crystal; symmetry; case; theory; remark; result
BaLaNiNbO6; P1; -; r2SCAN+U and HSE06; -; highest LO frequency of the IR-active modes 762 cm-1
MgZn2S2Se; I-4m2; -; r2SCAN; -; conduction-band effective mass 0.20 mₑ
monoclinic Pd5B2(100)/orthorhombic SnWO4(010) stack; -; -; r2SCAN+rVV10; -; "minimum atom–atom distance between film and substrate 2.31 Å; dipole-induced potential shift at the interface 0.58 eV"
Cs2SrI4; C2/m; -; r2SCAN+rVV10; -; "energy above hull (E_hull) 13 meV/atom; cohesive energy Ec 3.20 eV atom⁻¹; mass per unit volume 4.26 g cm⁻³; formation enthalpy with spin-orbit coupling -1.851 eV atom⁻¹"
CrSI; Pmmn; -; r2SCAN+rVV10; -; "average volume of chromium atoms by Bader partitioning 10.2 Å^3; average volume of sulfur atoms by Bader partitioning 23.2 Å^3; average volume of iodine atoms by Bader partitioning 43.4 Å^3"
Mn4SSe3; Cm; -; r2SCAN; not the ground state; magnetic moment per atom 2.50 Bohr magnetons per atom
Sr2CuO4; I4/mmm; -; r2SCAN; -; "shear modulus G 67 GPa; elastic modulus 170 GPa"
Cs3SrSn2Br9; P-3m1; -; r2SCAN+rVV10; -; "electron effective mass in the ab plane 0.43 mₑ; electron effective mass me* along the c direction 0.62 mₑ"
ZnGaON; P3m1; -; HSE06; -; magnetic moment per atom 0.00 Bohr magnetons per atom
La4PdTe3; P2/c; -; r2SCAN+rVV10; -; "number of 5d electrons per lanthanum atom in filled states 2.1; normalized first moment of the occupied La 5d projected density of states about EF -2.52 eV; number of 4f electrons per lanthanum atom in filled states 0.2; normalized first moment of the occupied La 4f projected density of states about EF -2.40 eV; number of 4d electrons per palladium atom in filled states 9.2; normalized first moment of the occupied Pd 4d projected density of states about EF -3.40 eV"
anhydrous sodium sulfate-III; -; conduction-band electrons; r2SCAN + spin-orbit coupling; -; "thermoelectric power at room temperature and a carrier density of 1e+18 cm⁻³ -411 uV/K; thermoelectric power at room temperature and a carrier density of 1e+19 cm⁻³ -219 uV/K; thermoelectric power at room temperature and a carrier density of 1e+20 cm⁻³ -72 uV/K"
TaRhAu; Imm2; -; r2SCAN; -; "C_abs/V of a small sphere in water (400–700 nm) 6.3 μm²/μm³; C_abs/V of a small sphere in water (700–1350 nm) 4.5 μm²/μm³"
hafnium pentatelluride (HfTe5); Cmcm; neutral missing hafnium atom, Hf-rich limit; r2SCAN+rVV10; -; defect formation energy without geometry optimisation 5.14 eV
CuNbF6; R-3; -; r2SCAN; -; conduction-band effective mass 8.00 mₑ
dipotassium tetrathionate (KS2O3); Cc; nitrogen dopant on an oxygen site, Wyckoff position 4a at (0.12, 0.06, 0.44), chemical potentials most favourable to the defect; r2SCAN with HSE06 band edges; -; "defect formation energy of the +1 charge state for EF at the valence band edge 2.59 eV; defect formation energy of the 0 charge state for EF at the valence band edge 3.93 eV; defect formation energy of the -1 charge state for EF at the valence band edge 6.08 eV"
P63mc BeO(10-10) on Pnma SnS(100); -; -; r2SCAN+rVV10 with HSE06 band edges; -; "barrier height for holes going from the film to the substrate -4.05 eV; barrier height for electrons going from the substrate to the film 4.32 eV"
Im-3m Ta(110) on P42/nmc HfO2(101), fit 2; -; -; r2SCAN+rVV10; this method failed a lab check: work of separation; work of separation W_sep 2.30 J m-2
Fe5Ge3; Im-3m; -; PBEsol; -; "mass per unit volume 9.166 g cm⁻³; mean nearest-neighbor separation 2.445 Å; unit cell dimension a 5.648 Å; avg. distance from Fe to its 8 NNs 2.445 Å"
RbNaTeBr4Cl2; C2; -; r2SCAN; without LO-TO splitting; highest optical phonon frequency at Γ 248 cm-1
Ag3Br2Cl; P3m1; -; r2SCAN+rVV10; -; energy separation ΔE to the next valence band 0.00 eV
BAl3P2Sb2; Cm; -; PET-OMat-S (machine-learned potential); without LO-TO splitting; highest optical phonon frequency at Γ 547 cm-1
VW4O12; Fmmm; -; HSE06; -; theoretical energy gap 0.00 eV
Y2NbIr4Ga3; P-4m2; -; r2SCAN; -; "elastic stiffness C11 183 GPa; elastic stiffness C12 123 GPa; elastic stiffness C13 138 GPa; elastic stiffness C33 228 GPa; elastic stiffness C66 66.0 GPa"
ordered ReSTe0.5Se0.5; Imm2; -; HISS; doubtful; theoretical energy gap 0.67 eV
BiAlIrO6; P-31c; -; r2SCAN; -; "elastic stiffness C11 280 GPa; elastic stiffness C12 115 GPa; elastic stiffness C13 91.2 GPa; elastic stiffness C33 159 GPa; elastic stiffness C44 80.2 GPa; elastic stiffness C15 23.3 GPa"
BiInO2; P63/mmc; -; r2SCAN + spin-orbit coupling; The undoped crystal's own electrons and holes change the coefficient by 10 μV/K or more up to 10²¹ per cm³ at 300 K, up to 10²¹ at 600 K and up to 10²¹ at 900 K, and the second set's often at heavier doping and lower temperature too. Those values, of which some even have their sign reversed, hang on the overlap, and on giving electrons and holes the same relaxation time. r2SCAN can close a real gap; "ratio of a-axis electrical conductivity to relaxation time at room temperature without doping 900 ×10¹⁸ per Ω m s; ratio of a-axis electrical conductivity to relaxation time at 600 K without doping 900 ×10¹⁸ per Ω m s; ratio of a-axis electrical conductivity to relaxation time at 900 K without doping 890 ×10¹⁸ per Ω m s; ratio of c-axis electrical conductivity to relaxation time at room temperature without doping 140 ×10¹⁸ per Ω m s; ratio of c-axis electrical conductivity to relaxation time at 600 K without doping 140 ×10¹⁸ per Ω m s; ratio of c-axis electrical conductivity to relaxation time at 900 K without doping 140 ×10¹⁸ per Ω m s"
NaBa3RuO6; R-3c; -; r2SCAN; -; "√⟨u²⟩ per Cartesian component for Na at 298 K 0.101 Å; √⟨u²⟩ per Cartesian component for Ba at 298 K 0.082 Å; √⟨u²⟩ per Cartesian component for Ru at 298 K 0.063 Å; √⟨u²⟩ per Cartesian component for O at 298 K 0.089 Å"
CaSnC4N4S4; C2; -; PBEsol; -; K0 30 GPa
Zr3Si; Pm-3n; -; HSE06; -; DOS near EF (about ±0.4 eV) 0.988 states/eV per atom
KBrO4; Pnma; -; r2SCAN; -; "ratio of bulk modulus to shear modulus 2.10; compressional wave velocity 3.28 km s⁻¹; transverse sound velocity 1.77 km s⁻¹; Debye-averaged speed of sound 1.98 km s⁻¹; TD 232 K; minimum lattice thermal conductivity 0.59 W/(m K)"
cesium tetradecahydrononaborate (CsB9H14); P-1; (100) slab, terminated by H (out of BH) over 2 H (out of B2H5), a half-occupied layer of H, a half-occupied layer of H, B2H3 (out of B2H5), B, B (out of BH) and BH, from the bulk band edges; HSE06; -; surface ionisation energy 6.45 eV
C10H10N8; P21/c; -; r2SCAN+rVV10; -; "average volume of carbon atoms by Bader partitioning 8.6 Å^3; average volume of hydrogen atoms by Bader partitioning 4.7 Å^3; average volume of nitrogen atoms by Bader partitioning 14.8 Å^3"